DFT (r2SCAN) run on CoIr2Ni in C2/m, no. 12 finished: optical absorption per unit volume of a small spherical particle in water between 400 and 700 nm = 10 μm²/μm³, optical absorption per unit volume of a small spherical particle in water between 700 and 1350 nm = 2.5 μm²/μm³
DFT (r2SCAN) run on Ca2Pd5ScZn2 in P4/mbm, no. 127 finished: optical absorption per unit volume of a small spherical particle in water between 400 and 700 nm = 29 μm²/μm³, optical absorption per unit volume of a small spherical particle in water between 700 and 1350 nm = 4.5 μm²/μm³
DFT (r2SCAN) run on Ca2GeRh4Sn3 in P-4m2, no. 115 finished: optical absorption per unit volume of a small spherical particle in water between 400 and 700 nm = 28 μm²/μm³, optical absorption per unit volume of a small spherical particle in water between 700 and 1350 nm = 5.0 μm²/μm³
DFT (r2SCAN) run on Ca2MgZn5 in Cmcm, no. 63 finished: optical absorption per unit volume of a small spherical particle in water between 400 and 700 nm = 24 μm²/μm³, optical absorption per unit volume of a small spherical particle in water between 700 and 1350 nm = 2.9 μm²/μm³